Calculated properties

compound, space group, method, remark, result
Al2GeO5, "Cmcm, No. 63", DFT (r2SCAN), -, vibrational entropy at 50 K 3.2 J/(mol K); vibrational entropy at 100 K 16.8 J/(mol K); vibrational entropy at 200 K 60.8 J/(mol K); vibrational entropy at 298 K 106.4 J/(mol K); vibrational entropy at 600 K 216.8 J/(mol K); vibrational entropy at 1000 K 311.2 J/(mol K)
amorphous Ni61Al25Nb9Ta5, -, DFT (r2SCAN), a learned potential made the glass; some cells are partly ordered, total density of states (TDOS) at EF 0.62 per eV per atom; unrenormalized Sommerfeld coefficient γ 1.8 ×10⁻⁴ k_B/K per atom
VWSiGe3, "Amm2, No. 38", PBEsol+DMFT, -, Sommerfeld coefficient γ 5.988 mJ/(mol K²)
ordered Zr0.5Ti0.5N, "Pmmn, No. 59", PBEsol+DMFT, -, Sommerfeld coefficient γ 2.030 mJ/(mol K²)
YO2, P-1, DFT (r2SCAN), -, vibrational entropy at 50 K 3.6 J/(mol K); vibrational entropy at 100 K 15.3 J/(mol K); vibrational entropy at 200 K 41.4 J/(mol K); vibrational entropy at 298 K 63.3 J/(mol K); vibrational entropy at 600 K 109.2 J/(mol K); vibrational entropy at 1000 K 145.8 J/(mol K)
SnSi5C6, C222, PET-OMAD-S (machine-learned potential), -, softest optical mode frequency at q = 0 (negative if unstable) 186.0 cm⁻¹; average linear thermal expansion coefficient at room temperature 2.603 10⁻⁶/K; average Grüneisen parameter at room temperature 0.713; constant-pressure heat capacity at room temperature 176.0 J/(mol K); 298.15 K entropy 126.4 J/(mol K)
"amorphous Sn–Ga–Zn–O (13.6 at.% Sn, 13.2 at.% Ga, 13.2 at.% Zn and 60.1 at.% O)", -, r2SCAN+rVV10, a learned potential made the glass, S_vib(300 K) 2.48 k_B per atom; zero-point energy 66.4 meV atom⁻¹
HfLu4Ge2O12, "C2/m, No. 12", "r2SCAN, harmonic, at constant volume", -, CV(298 K) from r2SCAN harmonic phonons 359 J/(mol K)
MoCo2, P63/mmc, PBEsol+DMFT, -, Sommerfeld coefficient γ 11.361 mJ/(mol K²)
Al2Ni5Sc, "I4/mmm, No. 139", DFT (r2SCAN), -, E_hull 21 meV atom⁻¹; cohesive energy (E_coh) 4.84 eV atom⁻¹; total density of states (TDOS) at EF 0.33 per eV per atom; bare linear specific-heat coefficient γb 6.24 mJ/(mol K²); ρ 6.72 g/cm^3
CdKRb2F6, "P-1, No. 2", DFT (r2SCAN), -, E_hull 19 meV atom⁻¹; cohesive energy (E_coh) 3.40 eV atom⁻¹; total density of states (TDOS) at EF 0.81 per eV per atom; bare linear specific-heat coefficient γb 19.2 mJ/(mol K²); ρ 3.83 g/cm^3
Sn4GaZnRh6, "P6/mmm, No. 191", PBEsol+DMFT, -, Sommerfeld coefficient γ 22.03 mJ/(mol K²)